First-principles data

HfTl (space group P-3m1) / r²SCAN / density: 12.75 g/cm³ / cohesive energy: 4.13 eV/atom / states at Fermi level: 0.56 per eV per atom
BaCuSeF (space group P4/nmm) / r²SCAN+rVV10 / density: 6.19 g/cm³ / cohesive energy: 4.76 eV/atom
orthorhombic Br (space group #71) / r²SCAN+D3 / density: 4.39 g/cm³ / energy above competing phases: 132 meV/atom / states at Fermi level: 0.50 per eV per atom [experimental value: Br2 (solid, Cmce): density 4.05 g/cm³ (solid)]
tetragonal SrCrO2 (space group #123) / r²SCAN / density: 5.27 g/cm³ / cohesive energy: 5.27 eV/atom
Ni2AlSi (space group Fm-3m) / r²SCAN / density: 6.42 g/cm³ / cohesive energy: 4.93 eV/atom / states at Fermi level: 0.28 per eV per atom
SrAlSnH (space group P3m1) / r²SCAN / density: 4.35 g/cm³ / energy above competing phases: -75 meV/atom
trigonal Ge4Se3I2 (space group #164) / r²SCAN+D4 / density: 5.43 g/cm³ / energy above competing phases: 71 meV/atom
tetragonal LaPt3Si (space group #99) / r²SCAN / density: 13.33 g/cm³ / cohesive energy: 6.30 eV/atom / states at Fermi level: 0.62 per eV per atom
trigonal Sr4Zn2Sn3N8 (space group #164) / r²SCAN / density: 6.56 g/cm³ / cohesive energy: 3.83 eV/atom
cubic Na3SbTe4 (space group #215) / r²SCAN+rVV10 / density: 2.72 g/cm³ / cohesive energy: 2.54 eV/atom
orthorhombic Mn2PdPt (space group #47) / r²SCAN / density: 11.63 g/cm³ / energy above competing phases: -9 meV/atom / cohesive energy: 4.72 eV/atom / states at Fermi level: 0.10 per eV per atom
hexagonal Na2MoO3(SeO3) (space group #173) / r²SCAN+U / density: 3.56 g/cm³
orthorhombic Na2FeO3 (space group #36) / r²SCAN / density: 2.98 g/cm³ / energy above competing phases: 56 meV/atom / cohesive energy: 4.18 eV/atom
monoclinic W2Te3O15 (space group #13) / r²SCAN / density: 6.86 g/cm³ / energy above competing phases: 13 meV/atom / cohesive energy: 4.74 eV/atom
monoclinic Co3CrI8 (space group #9) / r²SCAN+U+rVV10 / density: 5.42 g/cm³ / energy above competing phases: 21 meV/atom
U3Fe3Sb4 (space group I-43d) / r²SCAN+rVV10 / density: 10.73 g/cm³ / energy above competing phases: 129 meV/atom / cohesive energy: 4.70 eV/atom / states at Fermi level: 0.85 per eV per atom